Crystal; Space group; Theory; Energy above the ground-state hull [meV per atom]; E_coh [eV/atom]; Total density of states (TDOS) at EF [per eV per atom]; Bare electronic specific heat coefficient γ [mJ/(mol K²)]; ρ_calc [g/cm3]; ΔEf with SOC [eV/atom]
Au3Sb2; Ibam, orthorhombic; r²SCAN; 55; 3.05; 0.41; 4.85; 12.29; 0.022